Simulation summary

[HSE06] cadmium mercury zinc telluride (Cd₃HgZn₂Te₆) [P3m1, #156], 1 GPa: calculated band gap = 1.1 eV
[r2SCAN] Ba2CuSi2O7 [P-421m]: bulk over shear modulus = 2.17, longitudinal sound speed = 5.73 km/s, transverse sound speed = 3.06 km/s, mean sound speed = 3.42 km/s, Debye temperature = 410 K, minimum lattice thermal conductivity = 1.1 W/(m K)
[r²SCAN+rVV10] Rb2SeI2Cl4 [I4/m]: distance to the next valence band = 0.00 eV
[r²SCAN+U] Li2VO(P2O7) [P21/c]: hole mass (along c) = 6.7 m_e
[r²SCAN+U] CaFe₂O₂(AsO₄)₂ [C2/m, #12]: largest spin moment within a sphere = 3.32 μB, best other order less best altermagnet = -38 meV per magnetic atom
[r2SCAN] niobium gallium carbide MAX phase, +0.8% (101̄0) biaxial strain (remark: without LO-TO splitting): highest zone-center phonon frequency = 635 cm-1
[r²SCAN+rVV10] mercury cadmium selenide (HgCd₃Se₄) [Pmn2₁, #31]: bulk modulus = 54 GPa
[r²SCAN+rVV10] C₁₆H₁₃NO₂ [P1̄, #2]: mean Bader basin volume (C) = 9.9 Å³, mean Bader basin volume (H) = 6.3 Å³, mean Bader basin volume (O) = 16.6 Å³, mean Bader basin volume (N) = 10.1 Å³
[r²SCAN with independent particles and HSE06's gap, at 589 nm] barium zinc gallium fluoride (BaZnGaF₇) [P2₁/c, #14], gap: HSE06, wavelength: 589, thickness: 500: refractive index at 589 nm, if that lies below the direct gap = 1.512, birefringence at 589 nm, if that lies below the direct gap = 0.012
[r²SCAN+rVV10] nickel copper gold selenide (NiCuAuSe) [I4/mmm, #139]: net magnetic moment = 0.0 μB/atom
[HSE06 + spin-orbit coupling] RbLuS2 [R-3m], electrons: Seebeck coefficient at 300 K (doping 1e+18 per cm³) = -520 μV/K, Seebeck coefficient at 300 K (doping 1e+19 per cm³) = -324 μV/K, Seebeck coefficient at 300 K (doping 1e+20 per cm³) = -144 μV/K, Seebeck coefficient at 300 K (doping 1e+21 per cm³) = -38 μV/K
[r²SCAN + spin-orbit coupling] Cr-Mn compound Cr₅Mn₄ [I4/mmm, #139]: magnetic anisotropy constant = -0.15 MJ/m³, magnetic anisotropy energy = -0.013 meV per magnetic atom
[r2SCAN] EuYIn2 [P4/mmm]: resistivity times mean free path along worst axis = 24.9 ×10⁻¹⁶ Ω m²
[r2SCAN] Heusler Ni₂TiAl: plasma energy = 4.4 eV, root mean square Fermi speed = 0.33 ×10⁶ m/s, states of both spins at Fermi level = 0.81 per eV per atom, electron phonon coupling lambda = 0.62, transport electron phonon coupling = 0.72, phonon energy below which half of the transport coupling lies = 14 meV
[r²SCAN+rVV10] aluminum oxide chloride [Pca2₁, #29], at T = 600 K: cubic forces at classical thermal displacements percent of harmonic = 22, four phonon percent of heat carrying phonons scattering = 28, tunnelling percent of conductivity = 11
[r²SCAN with HSE06 band edges] barium aluminum oxide (BaAl₄O₇) [Pmn2₁, #31], interstitial O (Oᵢ) (remark: further charges may be stable): zero phonon line (electron capture at charge -1) = 3.35 eV, relaxation energy (electron capture at charge -1) = 2.25 eV, mean phonon energy (electron capture at charge -1) = 73 meV, lower bound on the Huang Rhys factor (electron capture at charge -1) = 30.8, classical barrier to nonradiative capture (electron capture at charge -1) = 0.14 eV, emission peak if radiative (electron capture at charge -1) = 1.10 eV
[r2SCAN] SrLuGe4N7 [P63mc]: energy above hull = 0.0 meV/atom, cohesive energy = 4.95 eV/atom, density = 6.38 g/cm³
[r2SCAN] zinc(II) sulfide [P3m1, #156]: mean on site force constant (Zn) = 112 N/m, mean on site force constant (S) = 158 N/m
[r²SCAN+rVV10 and r²SCAN] strontium tin selenide (SrSn₃Se₄) [Pm, #6] (remark: signs depend on the cell's orientation): piezoelectric strain coefficient (d31) = -10.4 pC/N, piezoelectric strain coefficient (d32) = 4.0 pC/N, piezoelectric strain coefficient (d33) = -16.3 pC/N, piezoelectric strain coefficient (d35) = 49.7 pC/N
[r2SCAN] cerium manganese boride (CeMn₂B₆) [Immm, #71]: net magnetic moment = 0.0 μB/atom
[r2SCAN] V-Rh-Pt compound VRh₂Pt₆ [C2/m, #12]: formation energy = -0.3 eV/atom
[HSE06] Rb₂SI₄ [I4/mmm, #139]: formation energy = -0.9 eV/atom
[PET-MAD-S 1.6 (machine-learned potential)] stannite-type Ag₂ZnGeS₄: lowest optical phonon at the zone centre (negative if imaginary) = 47.15 cm⁻¹
[HSE06 + spin-orbit coupling] Al₀.₁₂₅In₀.₈₇₅As–InP₀.₃₁₂₅As₀.₆₈₇₅ heterointerface, strained to InP (001): electron barrier from the first layer into the second = -0.029 eV, hole barrier from the first layer into the second = 0.060 eV, calculated first layer's gap = 0.600 eV, calculated second layer's gap = 0.631 eV